DFT results

r2SCAN meta-GGA predicts that Cu2Ni5Mo in I4/mmm has an ε″ (interband, 0.5 eV) of 60, an ε″ (interband, 0.75 eV) of 61, an ε″ (interband, 1 eV) of 77, an ε″ (interband, 1.25 eV) of 57, an ε″ (interband, 1.5 eV) of 52 and an ε″ (interband, 2 eV) of 36.
r2SCAN meta-GGA gives B1 niobium monocarbide (applied [110]–[001] shear of +2.25%) a mean nearest-neighbour distance of 2.241 Å, a minimum first-shell distance around C of 2.241 Å and a longest C–neighbour distance in the first coordination sphere of 2.241 Å.
GGA-PBEsol predicts that SrMgYWO6 in Cm (on the lattice of CaMgYWO6) has a lowest optical phonon frequency at Γ (imaginary shown as negative) of 108.5 1/cm.
PET-OMat-S+D3(BJ) (machine-learned potential) gives stannite-type ZnCu2GeTe4 (remark: without LO-TO splitting) an ω_max(Γ) of 226 1/cm.
r²SCAN+rVV10 predicts that MoBiS3 in P1 has a crystallographic density Dx of 5.92 g/cc, an E_compound − E_competing phases of 39 meV per atom, an atomization energy per atom of 4.26 eV atom⁻¹ and a DOS at EF of 0.11 per eV per atom.
r2SCAN meta-GGA gives MnLaSiO5 in C2/c an energy by which the lowest altermagnetic ordering is favored over its best non-AM competitor of -2.6 meV per magnetic atom.
r²SCAN+rVV10 gives Cmcm Pd3S(001) deposited on Fd-3m HfW2(110) a separation work of 5.08 J m⁻², a d_min (film–substrate) of 2.39 Å and a work function difference (Pd3S minus HfW2) of 0.890 eV.
DSH predicts that AlScCu2O4 in R-3m ((1,1) superlattice) (remark: doubtful: differences from other cells or methods may come from unequal k-meshes, smearings or other settings) has a median of the optical transition energies of 9.028 eV.
r²SCAN + SOC gives ScTeBr in Pmmn a r2SCAN+SOC band gap of 0.74 eV.
r²SCAN with HSE06 band edges gives MgGa2 deposited on 6H-SiC(0001) (remark: this method failed its lab check) an n-type barrier height of 1.14 eV and a p-type barrier height of 1.76 eV.
r2SCAN meta-GGA gives GaPd7Mn13 in C2 a crystallographic density Dx of 8.22 g/cc, an E_compound − E_competing phases of 19 meV per atom, an atomization energy per atom of 3.88 eV atom⁻¹ and a DOS at EF of 0.53 per eV per atom.
HSE06 hybrid DFT predicts that Ca3Zn3Te2O12 in Ia-3d has a formation energy per atom of -1.96 eV atom⁻¹.